## C$_{18}$H$_8$S$_6$ (space group P2$_1$/c)
r2SCAN+rVV10 shifted to the HSE06 gap results
RI (long-wavelength limit): 2.34
ion-clamped dielectric constant: 5.49
optical constant n at 589 nm: 3.47
birefringence Δn at long wavelengths: 0.235
birefringence Δn at 589 nm: 1.622
photon energy at which the direct absorption coefficient reaches 1 μm⁻¹: 2.22 eV

## Ag3 Na1 O2 (space group Ibam)
hybrid DFT (HSE06) results
computed electronic band gap: 1.8 eV

## L12 Pt$_3$Pb (space group Pm$\bar{3}$m), electrons
r2SCAN + spin-orbit coupling results
remark: The undoped crystal's own electrons and holes change the coefficient by 10 μV/K or more up to 10²¹ per cm³ at 300 K, up to 10²¹ at 600 K and up to 10²¹ at 900 K, and the second set's often at heavier doping and lower temperature too. Those values, of which some even have their sign reversed, hang on the overlap, and on giving electrons and holes the same relaxation time. HSE06 gives these bands no gap
Seebeck coefficient at 300 K and a carrier concentration of 1e+18 cm⁻³: 28 μV/K
Seebeck coefficient at 300 K and a carrier concentration of 1e+19 cm⁻³: 28 μV/K
Seebeck coefficient at 300 K and a carrier concentration of 1e+20 cm⁻³: 27 μV/K
Seebeck coefficient at 300 K and a carrier concentration of 1e+21 cm⁻³: -8 μV/K

## η-carbide Nb$_4$Ni$_2$C
DFT (r2SCAN) results
formation energy: -0.4 eV atom⁻¹

## Ca1 Cl5 Na1 Tl2 (space group Cmc2$_1$)
r2SCAN+rVV10 results
V$_{zz}$(Na): -0.89 ×10²¹ V/m²
Na quadrupolar asymmetry parameter η$_Q$: 0.94
unsigned quadrupole coupling constant (QCC) of Na: 2.23 MHz
highest-frequency Na NQR line: 1.27 MHz
V$_{zz}$(Ca): 1.28 ×10²¹ V/m²
Ca quadrupolar asymmetry parameter η$_Q$: 0.16

## Cr2 Mn1 O6 (space group P4$_2$/mnm)
r2SCAN+U results
average volume per atom: 9 Å3/atom

## Cu2 Sn1 Te3 (space group Imm2)
r2SCAN+SOC results
density of electronic states g(E) within roughly 0.2 eV on either side of the Fermi level: 0.091 states/eV per atom

## Ca4Ag3In (space group Pmm2)
DFT (r2SCAN) results
C$_{abs}$/V of a small sphere in water (400–700 nm): 42 μm²/μm³
C$_{abs}$/V of a small sphere in water (700–1350 nm): 5.3 μm²/μm³

## Ba2HfZrS6 (space group Fm-3m)
HSE06 + spin-orbit coupling results
intrinsic charge-carrier density (n$_i$, 600 K): 6e+14 cm^-3
intrinsic charge-carrier density (n$_i$, 900 K): 7.1e+16 cm^-3

## Sr6IrAu3 (space group P21/c)
DFT (r2SCAN) results
average Bader volume of Sr: 24.1 Å³
average Bader volume of Ir: 49.0 Å³
average Bader volume of Au: 50.3 Å³

## Sr2Ga2TaSbO10 (space group P2/c), (11-2) surface
DFT (r2SCAN) results
E$_{surf}$: 1.3 J/m^2

## P1 Ru1 Se1 (space group P2$_1$/c)
DFT (r2SCAN) results
per-axis rms displacement of Ru atoms from equilibrium at 298 K: 0.050 angstrom
per-axis rms displacement of P atoms from equilibrium at 298 K: 0.061 angstrom
per-axis rms displacement of Se atoms from equilibrium at 298 K: 0.056 angstrom